According to DFT (r2SCAN), Ba3Cu2Si4 (space group C2/m) has a cell volume (Z = 2) of 454.8 Å³ and a volume per atom of 25.27 Å³.
According to WC, CsTlHfF6 (space group P3m1) has a volume of the conventional unit cell (9 atoms) of 157.1 Å³.
At the DFT (r2SCAN) level, Ca4As2HI (space group R-3m) shows a unit-cell volume (hexagonal axes, Z = 3) of 639.8 Å³.
According to DFT (r2SCAN), ZrPd6Te (space group P4/mmm) has a volume of the unit cell of 131.6 Å³ and a number of atoms in the cell of 8.
According to DFT (r2SCAN), KLaPdO3 (space group C2/m) has a volume of the conventional unit cell (24 atoms) of 384.7 Å³.
At the SevenNet-0 (machine-learned potential) level, R8 silicon shows a volume of the conventional unit cell (hexagonal axes, 24 atoms) of 437.1 Å³.
According to HSEsol, Ca2PdN2 (space group Immm) has a cell volume of 146.5 Å³, a number of formula units Z of 2 and a volume per atom of 14.65 Å³.
At the DFT-PBEsol level, IrCoAl4 (space group Cmmm) shows a cell volume (12 atoms) of 189.3 Å³.
According to DFT (r2SCAN), VFe4 (space group I4/m) has a unit cell volume (10 atoms) of 119.6 Å³.
At the DFT (r2SCAN) level, NaPtAtO6 (space group P312) shows a cell volume (Z = 1) of 124.2 Å³.
According to r2SCAN+U, Ni2ScNbO6 (space group P-1) has a cell volume of 861.6 Å³ and a number of atoms in the cell of 80.
According to DFT (r2SCAN), BaCo2Si2 (space group I4/mmm) has a cell volume V of 186.8 Å³ and a number of formula units Z of 2.
According to LAK, Nd3Ga3Ge2O10S3 (space group P-62c) has a conventional cell volume of 663.6 Å³, a number of atoms in the cell of 42 and a volume per atom of 15.80 Å³.
According to PBE+D3(BJ), Zn2SbBr (space group R3m) has a unit cell volume (hexagonal axes) of 343.7 Å³ and a number of atoms in the cell of 12.
According to DFT (r2SCAN), Ni2RuPt4Ag2 (space group P-3m1) has a conventional cell volume of 131.6 Å³ and a number of atoms in the cell of 9.
According to PBE+D3(BJ), Mg2ClBr3 (space group P2/m) has a unit-cell volume of 305.0 Å³ and a number of atoms in the cell of 12.
According to DFT-PBEsol, C40 tantalum digermanide has a cell volume (9 atoms) of 142.3 Å³.
According to DFT-PBEsol, Ga2SbAs (space group Pmn21) has a unit cell volume of 201.7 Å³ and a number of formula units Z of 2.
At the DFT-PBEsol level, Li2CaSiSe4 (space group I-4) shows a unit cell volume (16 atoms) of 408.6 Å³.
At the rVV10 level, Ti2CS2 (space group I4/mmm) shows a volume of the unit cell of 178.9 Å³ and a number of formula units Z of 2.
At the rMS-RPBEl level, La2IrAg (space group P4/mmm) shows a volume of the unit cell of 98.65 Å³, a number of formula units Z of 1 and a volume per atom of 24.66 Å³.
According to r2SCAN+U, BaMgNi3O8 (space group R-3m) has a unit-cell volume (hexagonal axes, Z = 3) of 532.0 Å³.
According to DFT (r2SCAN), Cs2AgSbI6 (space group P4/mmm) has a cell volume V (Z = 1) of 440.8 Å³.
At the DFT-PBE level, CaPt2B2 (space group Fddd) shows a volume of the unit cell (Z = 8) of 627.2 Å³ and a volume per atom of 15.68 Å³.